Formula, Symmetry, Case, Method, Result
Hg4S2SeTe, No. 8, with the lattice vectors of Cd4S2SeTe, MACE-MPA-0 (machine-learned potential), lowest optical phonon at the zone centre (negative if imaginary) 16.80 cm⁻¹
ordered Mg0.2Zn0.8Se, No. 160, -, DFT-PBEsol, lowest optical phonon at the zone centre (negative if imaginary) 30.46 cm⁻¹; mean lattice thermal conductivity at 300 K 11.83 W/(m K); lattice thermal conductivity across the c axis at 300 K 13.09 W/(m K); mean lattice thermal conductivity at 300 K with a single isotope of each element 12.37 W/(m K); mean electronic relative permittivity 6.845; long-wavelength refractive index (mean over directions) 2.616
GePbCSn, No. 9, 5 GPa, DFT-r2SCAN, lowest optical phonon at the zone centre (negative if imaginary) 51.95 cm⁻¹
CdTiTeO6, P312, -, DFT-HSE06, lowest optical phonon at the zone centre (negative if imaginary) 93.95 cm⁻¹
HfPt3S8, No. 164, +3% (0001) biaxial strain, rVV10, lowest optical phonon at the zone centre (negative if imaginary) 22.77 cm⁻¹
Pb4SSe2Te, No. 99, -, DFT-r2SCAN, lowest optical phonon at the zone centre (negative if imaginary) -67.77 cm⁻¹
AuInSe4, No. 12, -, DFT-r2SCAN, lowest optical phonon at the zone centre (negative if imaginary) -85.21 cm⁻¹
Cd3ZnTe4, R3m, -, MACE-MPA-0 (machine-learned potential), lowest optical phonon at the zone centre (negative if imaginary) 23.01 cm⁻¹
Sr2BiH2, No. 139, -, DFT-HSE06, lowest optical phonon at the zone centre (negative if imaginary) 74.58 cm⁻¹
TiMoNi, No. 69, -, EAM (force field), lowest optical phonon at the zone centre (negative if imaginary) 131.9 cm⁻¹
Rh2Cu3, No. 166, -, MACE-MPA-0 (machine-learned potential), lowest optical phonon at the zone centre (negative if imaginary) 85.08 cm⁻¹
Zn4TaPN6, Cm, -, DFT-HSE06, lowest optical phonon at the zone centre (negative if imaginary) 116.3 cm⁻¹